Calculated properties

ZnPt₆Hf (space group P4/mmm) / r²SCAN / states at the Fermi level: 0.65 per eV per atom
Cu₂Ni₇Sc₃ (space group R-3m) / r²SCAN / states at the Fermi level: 0.70 per eV per atom
AgPd₂Mg₂Sc₅ (space group P4/mbm) / r²SCAN / states at the Fermi level: 0.62 per eV per atom
ZnCu₅ (space group Cmmm) / r²SCAN / states at the Fermi level: 0.28 per eV per atom
TiYGe (space group I4/mmm) / r²SCAN / states at the Fermi level: 0.45 per eV per atom
Pt₃SrBa₃ (space group R-3) / r²SCAN / states at the Fermi level: 0.45 per eV per atom
Ca2Rh3IrAs4 (space group P-4m2) / r²SCAN / states at the Fermi level: 0.43 per eV per atom
InRu₆Hf₅ (space group Immm) / r²SCAN / states at the Fermi level: 0.22 per eV per atom
ScCo2Al (space group P4/mmm) / r²SCAN / states at the Fermi level: 0.43 per eV per atom
Au₆Pd₆La (space group Immm) / r²SCAN / states at the Fermi level: 0.44 per eV per atom
Co₅Y₁₂Te (space group Immm) / r²SCAN / states at the Fermi level: 0.53 per eV per atom
Al₄HfC₄ (space group P-3m1) / r²SCAN / states at the Fermi level: 0.12 per eV per atom
CdMg₃Sr₂ (space group R-3m) / r²SCAN / states at the Fermi level: 0.73 per eV per atom
BaCd11 (space group I41/amd) / r²SCAN / states at the Fermi level: 0.20 per eV per atom
PtCu₂S₄ (space group Imma) / r²SCAN / states at the Fermi level: 0.39 per eV per atom
Sn₂VNb₅ (space group P-4m2) / r²SCAN / states at the Fermi level: 0.97 per eV per atom
CuPd₆Sb (space group C2/m) / r²SCAN / states at the Fermi level: 0.41 per eV per atom
La2PdAl10 (space group I4/mmm) / r²SCAN / states at the Fermi level: 0.25 per eV per atom
Pd₂TiZr₃ (space group Cmmm) / r²SCAN / states at the Fermi level: 0.80 per eV per atom
Sc₅SbAs₄ (space group I4/m) / r²SCAN / states at the Fermi level: 0.12 per eV per atom
Al₃Ni₁₂Ti (space group P4/mmm) / r²SCAN / states at the Fermi level: 0.58 per eV per atom
CoPd3Ge4 (space group Pm) / r²SCAN / states at the Fermi level: 0.28 per eV per atom
Ta2CoRh5 (space group Pbam) / r²SCAN / states at the Fermi level: 0.49 per eV per atom
Nb₃InS₆ (space group P6₃/mcm) / r²SCAN / states at the Fermi level: 0.36 per eV per atom
CaGaAl2 (space group Pnma) / r²SCAN / states at the Fermi level: 0.28 per eV per atom
Sc12Ir3Br16 (space group P-1) / r2SCAN+rVV10 / states at the Fermi level: 0.28 per eV per atom
Sn₃Pd₂Ti₃ (space group P-62m) / r²SCAN / states at the Fermi level: 0.51 per eV per atom
GaAgLa (space group Imm2) / r²SCAN / states at the Fermi level: 0.44 per eV per atom
Ag₇Mg₁₂Ba₂ (space group P-6) / r²SCAN / states at the Fermi level: 0.38 per eV per atom
filled β-Mn-type Rh₂Mo₃N / r²SCAN / states at the Fermi level: 0.97 per eV per atom
FeMn₃N (space group Cmmm) / r²SCAN / states at the Fermi level: 0.50 per eV per atom
LaAs₂P (space group Pm) / r²SCAN / states at the Fermi level: 0.014 per eV per atom